Simulation summary

Y6SnAs2S3 (C2/m); DFT (r2SCAN); volume-normalized absorption cross section of a small nanosphere in water (400–700 nm) 15 μm²/μm³; volume-normalized absorption cross section of a small nanosphere in water (700–1350 nm) 15 μm²/μm³
CuZnIn2 (P63/mmc); DFT (PBEsol); computed electronic band gap 0.00 eV
Ag2ZnSiSSe3 (Cm), +1.2% biaxial strain in the (001) plane; DFT (PBEsol); computed electronic band gap 0.67 eV
magnesium heptaboride (Imma); DFT (r2SCAN) (remark: without LO-TO splitting); ω_max(Γ) 1035 cm-1
CaEuFe4Si4 (Cmmm), ε_biax = -3% in the (010) plane, all other strains zero; hybrid DFT (HSE06); computed electronic band gap 0.00 eV
Sc3IrAu2 (P4/mmm), 193Ir Mössbauer parameters; DFT (r2SCAN); Ir IS vs. Ir metal 1.30 mm/s
TiCu7Al5 (Imm2); DFT (r2SCAN); lightness in the CIE L*a*b* color space 80; a* value 3; b* (CIELAB color) 1; CIELAB chroma C* 3
TiWS2Te2 (P-6m2); DFT (LDA); lowest optical phonon frequency at Γ (imaginary shown as negative) 34.50 cm-1